DFT results

Calculations on MoF5 (space group C2/c) with HSE06 hybrid DFT yield a max abs(m) in Mo atomic spheres of 0.50 Bohr magnetons. Calculations on MoReSi (space group P-62m) with DFT (PBEsol) (remark: without LO-TO splitting) yield a highest optical phonon frequency at Γ of 399 1/cm. With r2SCAN meta-GGA, we obtain for monoclinic CuAg₂NiO₄ (space group #10) (+1% (001) biaxial strain, out-of-plane dimension fixed) an average nearest-neighbour interatomic distance of 1.975 Å, a shortest Ag nearest-neighbour distance of 2.073 Å and a largest Ag–ligand distance in the first coordination shell of 2.094 Å. Calculations on Rb3Y3PuO8 (space group R-3m) with r²SCAN shifted to the HSE06 gap yield a refractive index for 589 nm light polarised normal to the c axis of 1.82 and a refractive index n_c at 589 nm of 1.71. With r²SCAN+rVV10, we obtain for a-Al-Sn-In-Ga-O (cation ratio Al:Sn:In:Ga = 40:30:20:10) (remark: a learned potential made the glass) a harmonic specific heat at 100 K of 0.173 J g⁻¹ K⁻¹, a harmonic specific heat at 150 K of 0.270 J g⁻¹ K⁻¹, a harmonic specific heat at 200 K of 0.350 J g⁻¹ K⁻¹, a harmonic specific heat at 250 K of 0.413 J g⁻¹ K⁻¹, a harmonic specific heat at 300 K of 0.461 J g⁻¹ K⁻¹ and a harmonic specific heat at 400 K of 0.523 J g⁻¹ K⁻¹. With vdW-DF3-opt2, we obtain for orthorhombic TiNa₂K₂Te₄ (space group #21) (ε_biax = +2% in the (100) plane) a calculated E_g of 1.3 eV. With r²SCAN shifted to the HSE06 gap, we obtain for KLiSeF6 (space group P312) an E_onset (direct absorption, α = 1/μm) of 5.81 eV, a calculated absorption edge offset above E_g of 0.14 eV, an E_onset (direct absorption, α = 10/μm) of 5.93 eV, an α at 589 nm (direct transitions only) of 0.00 per μm and an ideal PCE at 0.5 μm absorber thickness (direct transitions only) of 0.0 %. Calculations on Gd2Ni2Al (space group Immm) with r2SCAN meta-GGA (remark: the magnetic order is undecided) yield a maximum local moment m_max of 7.14 Bohr magnetons, a spontaneous magnetization of 0.00 T, a magnitude of the spin polarisation of the Fermi-level density of states of 0.00 % and a magnetic energy difference ΔE = E_other − E_FM (lowest-energy other order) of -2 meV per magnetic atom.